Calculated properties

Crystal & Space group & System & Functional & Remark & Result \\
\hline
monoclinic NaBr·2H₂O & P2₁/c & - & r2SCAN+rVV10 & - & √⟨u_a²⟩ of H at 298 K 0.230 Å; root-mean-square displacement of hydrogen atoms along b at 298 K 0.247 Å; rms thermal displacement of H atoms parallel to c at 298 K 0.242 Å; √⟨u_a²⟩ of Br at 298 K 0.172 Å; root-mean-square displacement of bromine atoms along b at 298 K 0.181 Å; rms thermal displacement of Br atoms parallel to c at 298 K 0.165 Å \\
tetragonal Ta₂Fe₅AlB₂ & P4/mbm & - & r2SCAN & - & E_f -0.30 eV per atom \\
triclinic Mn₂FeWO₆ & P1 & - & r2SCAN+U & without scattering by spins & κph,a (300 K, r2SCAN+U BTE) 3.44 W/mK; r2SCAN+U phonon thermal conductivity in the b direction at 300 K from the Boltzmann transport equation 3.22 W/mK; c-axis lattice thermal conductivity at 300 K from the Boltzmann transport equation with r2SCAN+U 3.20 W/mK; largest principal value of the r2SCAN+U BTE lattice thermal conductivity tensor at 300 K 3.60 W/mK; average lattice thermal conductivity of the isotopically pure crystal at 300 K (BTE, r2SCAN+U) 3.20 W/mK \\
CsLaCdTe3 & Cmcm & neutral La-on-Cd antisite, 36-atom cell, from the pure elements & PBEsol & - & E_f -0.40 eV \\
MgAgAu4Zn2 & R-3m & - & r2SCAN & - & color coordinate L* 88; a* (CIELAB colour) 3; yellowness (b*) -4; CIELAB chroma C* 5 \\
NbIr & - & (101)-oriented slab, thickness ≈ 9 Å, Mn substituted for the outermost Nb & vdW-DF2 & - & work function 4.34 eV \\
tetragonal Ti₂CuAs₃ & P4̄m2 & - & r2SCAN & - & C_abs/V of a small sphere in water (400–700 nm) 9.8 μm²/μm³; C_abs/V of a small sphere in water (700–1350 nm) 5.6 μm²/μm³ \\
Fm3̄m Pt(111) deposited on F4̄3m SiC(110), coincidence cell 2 & - & - & r2SCAN+rVV10 & this method failed a lab check: work of separation & work per unit area to separate the interface into two free surfaces 4.01 J m⁻² \\
trigonal gadolinium oxyselenide (Gd₂O₂Se) & P3̄m1 & - & r2SCAN & - & √⟨u²⟩ per Cartesian component for Gd at 0 K 0.030 Å; √⟨u²⟩ per Cartesian component for O at 0 K 0.055 Å; √⟨u²⟩ per Cartesian component for Se at 0 K 0.039 Å \\
triclinic K₃Ge(OH)S₃·H₂O & P1̄ & potassium vacancy defect, Wyckoff position 2i (0.25, 0.74, 0.44), chemical potentials set by the decomposition products & r2SCAN with HSE06 band edges & further charges may be stable & defect formation energy at mid-gap 0.37 eV \\
tetragonal BaMg₂PtAg & I4mm & - & r2SCAN & - & color coordinate L* 84; a* (CIELAB colour) 0.00; yellowness (b*) 10; CIELAB chroma C* 10 \\
tetragonal Cs₂PbCl₄ & I4/mmm & - & r2SCAN+rVV10 & - & electric field gradient Vzz at Cs -3.38 ×10²¹ V/m²; ηQ(Cs) 0.00; Cs quadrupolar coupling constant CQ (absolute value) 0.280 MHz; highest Cs NQR frequency 0.060 MHz; electric field gradient Vzz at Pb -4.63 ×10²¹ V/m²; ηQ(Pb) 0.00 \\
orthorhombic TiCrGe & Pnma & - & r2SCAN & - & mean atoms-in-molecules (AIM) basin volume for Ti 11.3 Å3; mean atoms-in-molecules (AIM) basin volume for Cr 13.3 Å3; mean atoms-in-molecules (AIM) basin volume for Ge 21.0 Å3 \\
V₃WRu₂ & - & (010)-oriented slab, roughly 13 Å in thickness, a {110} face of the cubic parent, outermost ruthenium substituted with manganese & r2SCAN & - & electronic density of states near the Fermi level (within about 0.2 eV) 0.716 states/eV per atom \\
Pm3̄m YPt₃(100) deposited on C2/m Y₂Si₂O₇(110) & - & - & r2SCAN+rVV10 & this method failed a lab check: work of separation & work per unit area to separate the interface into two free surfaces 1.28 J m⁻² \\
W7Mo & R-3m & - & r2SCAN+DMFT at 600 K with a fixed double counting, paramagnetic & - & band gap of the paramagnetic state from DMFT 0.0 eV; mass renormalisation factor within DMFT 1.00; DMFT-calculated electronic heat capacity coefficient per f.u. 8.8 mJ/(mol K²); largest DMFT instantaneous local moment m_inst along the spin quantisation axis 1.70 μB; maximum persistent local magnetic moment along one axis in the paramagnetic state (DMFT) 0.10 μB \\
monoclinic BaSn₄Bi₂ & C2/m & - & r2SCAN+rVV10 & - & density of states at the Fermi level with spin-orbit coupling 0.44 per eV per atom \\
trigonal NaAgSnBr₆ & P312 & - & HSE06 & - & computed min. direct gap 2.06 eV; computed band gap with SOC 1.75 eV; computed direct gap Eg,dir with spin-orbit coupling included 2.00 eV \\
triclinic Ni₃Mo₂O₈(SeO₃) & P1̄ & (100)-oriented surface, terminated by O over Ni, O, O and MoO & r2SCAN+U & - & filled surface-state position with respect to the VB maximum 0.15 eV; mean in-plane tensile surface stress 0.1 N/m \\
rhombohedral Ni₂PdPtTe₆ & R3 & - & r2SCAN & - & DOS at the Fermi level 0.43 per eV per atom \\
monoclinic lanthanum orthovanadate (LaVO₄) & P2₁/c & - & r2SCAN & - & calculated density 5.05 g cm⁻³; signed distance to the hull of all other phases (positive above) 10 meV per atom; cohesive energy of the solid 6.59 eV per atom \\
rhombohedral Y₂PtAl₃ & R3̄m & - & r2SCAN & - & electric field gradient Vzz at Y 2.68 ×10²¹ V/m²; ηQ(Y) 0.00; electric field gradient Vzz at Al 1.21 ×10²¹ V/m²; ηQ(Al) 0.50; Al quadrupolar coupling constant CQ (absolute value) 4.29 MHz; highest Al NQR frequency 1.23 MHz \\
tetragonal Mo₂AlB₂ & P4/mbm & - & r2SCAN & - & calculated density 7.38 g cm⁻³; signed distance to the hull of all other phases (positive above) -2 meV per atom; cohesive energy of the solid 5.94 eV per atom; Fermi-level density of states 0.45 per eV per atom \\
monoclinic GaMoO₃ & C2/c & - & r2SCAN+U & - & electric field gradient Vzz at Ga 5.51 ×10²¹ V/m²; ηQ(Ga) 0.59; Ga quadrupolar coupling constant CQ (absolute value) 22.8 MHz; highest Ga NQR frequency 12.0 MHz \\